First-principles data

Crystal & Space group & Functional & Result \\
\hline
Sn8SiC & Imm2, orthorhombic & DFT-LDA & cell volume V (Z = 2) 549.0 Å³ \\
Sc2RuAu & P4_2/mmc, tetragonal & r2SCAN meta-GGA & conventional cell volume (16 atoms) 284.6 Å³ \\
rock-salt tin antimonide & Fm-3m, cubic & r2SCAN meta-GGA & cell volume (8 atoms) 231.6 Å³ \\
LiCuScF6 & P4_2nm, tetragonal & r²SCAN+U & volume of the unit cell 205.7 Å³; number of formula units Z 2 \\
Cs2TlTaSe4 & I-42m, tetragonal & TM & volume of the unit cell 573.0 Å³; number of atoms in the cell 16 \\
Ag2Bi6Te5S5 & Pm, monoclinic & DFT (PBE) & unit cell volume (18 atoms) 573.3 Å³ \\
Hf3Mo3C2N4 & P3m1, trigonal & PET-MAD-S 1.6 (machine-learned potential) & conventional cell volume 134.9 Å³; number of atoms in the cell 12 \\
Nb8C & Pmn2_1, orthorhombic & r2SCAN meta-GGA & volume of the conventional unit cell (Z = 8) 1205 Å³ \\
BaSrF2ClI & Pm, monoclinic & SevenNet-l3i5+D3(BJ) (machine-learned potential) & unit cell volume 301.8 Å³; number of atoms in the cell 12; volume per atom 25.15 Å³ \\
AlHfTaO6 & P4_2nm, tetragonal & DFT (PBE) & cell volume V (Z = 2) 203.4 Å³; volume per atom 11.30 Å³ \\
CaTa4N6 & Cmcm, orthorhombic & r2SCAN meta-GGA & unit cell volume (44 atoms) 501.6 Å³ \\
MgScSe2I & I-4m2, tetragonal & optB86b-vdW & cell volume V 293.8 Å³; number of atoms in the cell 10 \\
Cd2ZnSe3 & Imm2, orthorhombic & DFT-LDA & volume of the conventional unit cell (12 atoms) 300.3 Å³ \\
tantalum dihydride & Fm-3m, cubic & r2SCAN meta-GGA & volume of the conventional unit cell (12 atoms) 91.68 Å³ \\
HfNbTa2C4 & P-1, triclinic & MACE-MPA-0 (machine-learned potential) & unit cell volume (8 atoms) 92.16 Å³ \\
SnZn5Se5Te & P3m1, trigonal & optB88-vdW & unit cell volume (12 atoms) 306.7 Å³; volume per atom 25.56 Å³ \\